Computed values

With r2SCAN, harmonic, at constant volume, we obtain for Mn3Co4Sn (I4/mmm, No. 139) a harmonic heat capacity at 298 K by r2SCAN of 181.6 J/(mol K).
With r2SCAN, harmonic, at constant volume, we obtain for MgBe2Te3 (Cc, No. 9) a harmonic heat capacity at 298 K by r2SCAN of 131.4 J/(mol K).
With r2SCAN, harmonic, at constant volume, we obtain for UFeZn2 (P2_1/m, No. 11) a harmonic heat capacity at 298 K by r2SCAN of 94.4 J/(mol K).
With r2SCAN, harmonic, at constant volume, we obtain for CaLaN4 (C2, No. 5) a harmonic heat capacity at 298 K by r2SCAN of 116.4 J/(mol K).
With r2SCAN, harmonic, at constant volume, we obtain for La3SbI3 (I4_132, No. 214) a harmonic heat capacity at 298 K by r2SCAN of 171.5 J/(mol K).
Calculations on Na2PtSe2 (Cmc2_1, No. 36) with r2SCAN+rVV10, harmonic, at constant volume yield a harmonic heat capacity at 298 K by r2SCAN of 119.0 J/(mol K).
Calculations on In3Zr4SnTe4 (P-42m, No. 111) with r2SCAN, harmonic, at constant volume yield a harmonic heat capacity at 298 K by r2SCAN of 289 J/(mol K).
With r2SCAN, harmonic, at constant volume, we obtain for Ta5Si3N (P6_3/mcm, No. 193) a harmonic heat capacity at 298 K by r2SCAN of 193.5 J/(mol K).